DFT results

1. TiMoSi4 (P2/c): BLYP volume of the unit cell (12 atoms) 178.0 Å³, volume per atom 14.83 Å³